## Si(NH3)2F4·2NH3 [Cmce, No. 64]
r²SCAN+rVV10 results
phonon cut-off frequency ν_max: 3564 1/cm
zone-center wavenumber ν_LO of the highest longitudinal mode: 3563 1/cm
mean vibrational frequency: 1180 1/cm
θ_D (from mean phonon frequency): 2264 K
largest gap in the phonon spectrum: 1084 1/cm
zero-point vibrational energy (ZPVE): 219.5 meV per atom

## Sr5Nb5O17 [Pnnm, No. 58]
r2SCAN meta-GGA results
remark: has imaginary modes; may be too low, without LO-TO splitting
phonon cut-off frequency ν_max: 852 1/cm

## ZnAlAsSe [R3m, No. 160]
r2SCAN meta-GGA results
phonon cut-off frequency ν_max: 393 1/cm
zone-center wavenumber ν_LO of the highest longitudinal mode: 393 1/cm
mean vibrational frequency: 197 1/cm
θ_D (from mean phonon frequency): 378 K
largest gap in the phonon spectrum: 71 1/cm
zero-point vibrational energy (ZPVE): 36.6 meV per atom

## HgZnSe2 [I-42d]
r²SCAN+rVV10 results
phonon cut-off frequency ν_max: 237 1/cm
zone-center wavenumber ν_LO of the highest longitudinal mode: 237 1/cm
mean vibrational frequency: 129 1/cm
θ_D (from mean phonon frequency): 247 K
largest gap in the phonon spectrum: 0 1/cm
zero-point vibrational energy (ZPVE): 23.9 meV per atom

## MnRhTiS4 [Cm, No. 8]
r2SCAN meta-GGA results
phonon cut-off frequency ν_max: 407 1/cm
mean vibrational frequency: 217 1/cm
θ_D (from mean phonon frequency): 417 K
largest gap in the phonon spectrum: 21 1/cm
zero-point vibrational energy (ZPVE): 40.4 meV per atom
specific isochoric heat capacity c_v at T = 298 K: 0.472 J g⁻¹ K⁻¹

## RbNa2NbO4 [I-42m, No. 121]
r2SCAN meta-GGA results
phonon cut-off frequency ν_max: 819 1/cm
mean vibrational frequency: 291 1/cm
θ_D (from mean phonon frequency): 558 K
largest gap in the phonon spectrum: 315 1/cm
zero-point vibrational energy (ZPVE): 54.1 meV per atom
specific isochoric heat capacity c_v at T = 298 K: 0.569 J g⁻¹ K⁻¹

## In2CrTeO8 [Cmmm]
r2SCAN meta-GGA results
phonon cut-off frequency ν_max: 812 1/cm
zone-center wavenumber ν_LO of the highest longitudinal mode: 802 1/cm
mean vibrational frequency: 381 1/cm
θ_D (from mean phonon frequency): 731 K
largest gap in the phonon spectrum: 0 1/cm
zero-point vibrational energy (ZPVE): 70.8 meV per atom

## SrCa2O3 [P-3m1, No. 164]
r2SCAN meta-GGA results
phonon cut-off frequency ν_max: 536 1/cm
zone-center wavenumber ν_LO of the highest longitudinal mode: 536 1/cm
mean vibrational frequency: 267 1/cm
θ_D (from mean phonon frequency): 513 K
largest gap in the phonon spectrum: 0 1/cm
zero-point vibrational energy (ZPVE): 49.7 meV per atom

## antifluorite Na2S [Fm-3m, No. 225]
r2SCAN meta-GGA results
phonon cut-off frequency ν_max: 296 1/cm
zone-center wavenumber ν_LO of the highest longitudinal mode: 296 1/cm
mean vibrational frequency: 175 1/cm
θ_D (from mean phonon frequency): 336 K
largest gap in the phonon spectrum: 0 1/cm
zero-point vibrational energy (ZPVE): 32.6 meV per atom

## CdGa4As4S [R3m, No. 160]
r2SCAN meta-GGA results
phonon cut-off frequency ν_max: 369 1/cm
zone-center wavenumber ν_LO of the highest longitudinal mode: 369 1/cm
mean vibrational frequency: 180 1/cm
θ_D (from mean phonon frequency): 345 K
largest gap in the phonon spectrum: 41 1/cm
zero-point vibrational energy (ZPVE): 33.4 meV per atom

## Na2BaMg(PO4)2 [P-3]
r2SCAN meta-GGA results
phonon cut-off frequency ν_max: 1147 1/cm
zone-center wavenumber ν_LO of the highest longitudinal mode: 1147 1/cm
mean vibrational frequency: 428 1/cm
θ_D (from mean phonon frequency): 820 K
largest gap in the phonon spectrum: 362 1/cm
zero-point vibrational energy (ZPVE): 79.5 meV per atom

## MnGaAlSe4 [I-4, No. 82]
r²SCAN+rVV10 results
phonon cut-off frequency ν_max: 383 1/cm
zone-center wavenumber ν_LO of the highest longitudinal mode: 383 1/cm
mean vibrational frequency: 178 1/cm
θ_D (from mean phonon frequency): 342 K
largest gap in the phonon spectrum: 87 1/cm
zero-point vibrational energy (ZPVE): 33.1 meV per atom